r2SCAN+rVV10 run on PuTh₂Sr₃As₆ [C2/m] finished: magnetic moment = 0.00 μB per formula unit
DFT (r2SCAN) run on NiCaNaF₆ [P3̄1c] (remark: another spin order may be lower) finished: magnetic moment = 3.01 μB per formula unit
rVV10 run on D03 Fe₃Si finished: magnetic moment = 4.77 μB per formula unit
r2SCAN+U run on CrMgP₄O₁₂ [C2/c] (remark: the magnetic order is undecided) finished: magnetic moment = 4.00 μB per formula unit
r2SCAN+rVV10 run on TbTe₃ [Cmcm] (remark: 4f moments left out) finished: magnetic moment = 0.00 μB per formula unit
DFT-PBE run on Ni₄Co₉Y₃B₂ [P6/mmm] (remark: another spin order may be lower) finished: magnetic moment = 9.05 μB per formula unit
DFT (r2SCAN) run on Al₅GaO₉ [P3̄] finished: magnetic moment = 0.00 μB per formula unit
DFT-PBE run on Fe2Co2PdNi [P4/mmm] (remark: another spin order may be lower) finished: magnetic moment = 10.15 μB per formula unit
hybrid DFT (HSE06) run on Al₆RbCsGe₂Sb₄ [C2/c] finished: magnetic moment = 0.00 μB per formula unit
DFT (r2SCAN) run on VTaO4 [I-4m2] (remark: other calculations of this phase find no net moment) finished: magnetic moment = 2.00 μB per formula unit
DFT (r2SCAN) run on PdNi7 [P-6m2] finished: magnetic moment = 5.52 μB per formula unit
DFT-PBEsol run on IrBaGeO₆ [P312] (remark: other calculations of this phase find no net moment) finished: magnetic moment = 1.91 μB per formula unit